r2SCAN predicts that monoclinic Th3Au2Si4 [C2/m] has an imaginary part of the interband dielectric function at 0.5 eV of 55, an imaginary part of the interband dielectric function at 0.75 eV of 51, an imaginary part of the interband dielectric function at 1 eV of 36, an imaginary part of the interband dielectric function at 1.25 eV of 31, an imaginary part of the interband dielectric function at 1.5 eV of 28 and an imaginary part of the interband dielectric function at 2 eV of 18.
r2SCAN gives orthorhombic PtIn3 [Pnma] an imaginary part of the interband dielectric function at 0.5 eV of 79, an imaginary part of the interband dielectric function at 0.75 eV of 48, an imaginary part of the interband dielectric function at 1 eV of 48, an imaginary part of the interband dielectric function at 1.25 eV of 55, an imaginary part of the interband dielectric function at 1.5 eV of 45 and an imaginary part of the interband dielectric function at 2 eV of 28.
r2SCAN predicts that tetragonal Mg4Zn3Sn [P4/mmm] has an imaginary part of the interband dielectric function at 3 eV of 8.9 and an imaginary part of the interband dielectric function at 5 eV of 1.8.
r2SCAN gives Ti2AgZn [P4mm] an imaginary part of the interband dielectric function at 0.5 eV of 74, an imaginary part of the interband dielectric function at 0.75 eV of 37, an imaginary part of the interband dielectric function at 1 eV of 36, an imaginary part of the interband dielectric function at 1.25 eV of 37, an imaginary part of the interband dielectric function at 1.5 eV of 31 and an imaginary part of the interband dielectric function at 2 eV of 25.
r2SCAN gives Ta5Al4 [P63/mcm] an imaginary part of the interband dielectric function at 0.5 eV of 57, an imaginary part of the interband dielectric function at 0.75 eV of 50, an imaginary part of the interband dielectric function at 1 eV of 40, an imaginary part of the interband dielectric function at 1.25 eV of 36, an imaginary part of the interband dielectric function at 1.5 eV of 29 and an imaginary part of the interband dielectric function at 2 eV of 20.
r2SCAN predicts that tetragonal Zr4CuAu [P4/mmm] has an imaginary part of the interband dielectric function at 3 eV of 13 and an imaginary part of the interband dielectric function at 5 eV of 9.2.
r2SCAN predicts that monoclinic Sc2Ti3Si4 [P2_1/c] has an imaginary part of the interband dielectric function at 3 eV of 14 and an imaginary part of the interband dielectric function at 5 eV of 9.4.
r2SCAN predicts that monoclinic La2Ni2Ge [C2/c] has an imaginary part of the interband dielectric function at 3 eV of 16 and an imaginary part of the interband dielectric function at 5 eV of 8.2.
r2SCAN predicts that orthorhombic Nb2RuB2 [Immm] has an imaginary part of the interband dielectric function at 3 eV of 17 and an imaginary part of the interband dielectric function at 5 eV of 11.
r2SCAN predicts that monoclinic LaGaAl [C2/m] has an imaginary part of the interband dielectric function at 0.5 eV of 61, an imaginary part of the interband dielectric function at 0.75 eV of 45, an imaginary part of the interband dielectric function at 1 eV of 35, an imaginary part of the interband dielectric function at 1.25 eV of 32, an imaginary part of the interband dielectric function at 1.5 eV of 28 and an imaginary part of the interband dielectric function at 2 eV of 24.
r2SCAN predicts that tetragonal Pt6ZnBi [P4/mmm] has an imaginary part of the interband dielectric function at 0.5 eV of 24, an imaginary part of the interband dielectric function at 0.75 eV of 27, an imaginary part of the interband dielectric function at 1 eV of 34, an imaginary part of the interband dielectric function at 1.25 eV of 45, an imaginary part of the interband dielectric function at 1.5 eV of 40 and an imaginary part of the interband dielectric function at 2 eV of 40.
r2SCAN gives Sc4Pt2AgGa [R-3m] an imaginary part of the interband dielectric function at 0.5 eV of 97, an imaginary part of the interband dielectric function at 0.75 eV of 41, an imaginary part of the interband dielectric function at 1 eV of 22, an imaginary part of the interband dielectric function at 1.25 eV of 12, an imaginary part of the interband dielectric function at 1.5 eV of 9.1 and an imaginary part of the interband dielectric function at 2 eV of 6.3.
r2SCAN predicts that orthorhombic Pd5Au6Bi [Immm] has an imaginary part of the interband dielectric function at 0.5 eV of 150, an imaginary part of the interband dielectric function at 0.75 eV of 71, an imaginary part of the interband dielectric function at 1 eV of 48, an imaginary part of the interband dielectric function at 1.25 eV of 36, an imaginary part of the interband dielectric function at 1.5 eV of 27 and an imaginary part of the interband dielectric function at 2 eV of 16.
r2SCAN predicts that monoclinic Mg8PtGe2 [C2/m] has an imaginary part of the interband dielectric function at 0.5 eV of 41, an imaginary part of the interband dielectric function at 0.75 eV of 28, an imaginary part of the interband dielectric function at 1 eV of 29, an imaginary part of the interband dielectric function at 1.25 eV of 40, an imaginary part of the interband dielectric function at 1.5 eV of 36 and an imaginary part of the interband dielectric function at 2 eV of 29.
r2SCAN+rVV10 predicts that Tm2Te5 [Cmcm] has an imaginary part of the interband dielectric function at 3 eV of 8.2 and an imaginary part of the interband dielectric function at 5 eV of 12.
r2SCAN gives orthorhombic Zr2Zn2In [Cmmm] an imaginary part of the interband dielectric function at 3 eV of 12 and an imaginary part of the interband dielectric function at 5 eV of 11.